{"compound": "barium bismuth oxide Ba6Bi3O", "space_group": "No. 36", "method": "r2SCAN+rVV10", "occupation n_2p per O atom": 5.3, "barycentre of the filled part of the O 2p band referenced to the Fermi energy [eV]": -4.07}
{"compound": "lithium zinc chloride Li4ZnCl6", "space_group": "No. 9", "method": "HSE06 hybrid DFT", "computed minimum vertical gap between the valence and conduction bands [eV]": 6.50, "bandgap calculated with spin–orbit coupling (SOC) [eV]": 6.47}
{"compound": "DyAsSe", "space_group": "No. 62", "method": "r2SCAN meta-GGA", "F_vib(50 K) [meV per atom]": 25, "F_vib(100 K) [meV per atom]": 20, "F_vib(200 K) [meV per atom]": -2, "F_vib(298 K) [meV per atom]": -35, "F_vib(600 K) [meV per atom]": -182, "F_vib(1000 K) [meV per atom]": -436}
{"compound": "Y2Pd9Sb", "space_group": "P4/mmm", "method": "r2SCAN meta-GGA", "avg. Bader charge (Y) [e]": 1.74, "avg. Bader charge (Pd) [e]": -0.46, "avg. Bader charge (Sb) [e]": 0.67}
{"compound": "BaCdOS", "space_group": "P63mc", "method": "r2SCAN meta-GGA", "remark": "doubtful: two programs disagree under PBEsol", "directional harmonic mean hole mass ⟨1/mh*⟩⁻¹ [m₀]": 1.141}
{"compound": "fergusonite LaNbO4", "system": "interstitial H", "method": "HSE06 hybrid DFT", "(−1/+1) CTL above the VBM [eV]": 4.06, "(−1/+1) CTL below the CBM [eV]": 1.31}
{"compound": "ordered Ba0.5Sr0.5AgSb", "space_group": "No. 164", "method": "r2SCAN+rVV10", "electron eff. mass (ab plane) [m₀]": 0.23, "conduction-band effective mass along c [m₀]": 1.7}
{"compound": "P63mc BeO(10-10) on P-3m1 BaMg2P2(10-11)", "method": "r2SCAN+rVV10 with HSE06 band edges", "VBO (BeO − BaMg2P2) [eV]": -4.25, "CBO (BeO − BaMg2P2) [eV]": 3.58}